Computed values

crystal; symmetry; method; remark; result
In3AsTe3; Cm; r2SCAN + SOC; The undoped crystal's own electrons and holes change the coefficient by 10 μV/K or more up to 10¹⁸ per cm³ at 300 K, up to 10¹⁹ at 600 K and up to 10²⁰ at 900 K, and the second set's often at heavier doping and lower temperature too. Those values, of which some even have their sign reversed, hang on the gap, and on giving electrons and holes the same relaxation time. r2SCAN usually makes a gap too narrow. HSE06 gives these bands a gap of 0.37 eV; "intrinsic conductivity per relaxation time σ/τ at 300 K along the least conductive axis 0.11 ×10¹⁸ per Ω m s; intrinsic conductivity per relaxation time σ/τ at 600 K along the least conductive axis 0.66 ×10¹⁸ per Ω m s; intrinsic conductivity per relaxation time σ/τ at 900 K along the least conductive axis 1.4 ×10¹⁸ per Ω m s"
CaAg2SnS4; I-42m; r2SCAN+rVV10; -; incompressibility 49 GPa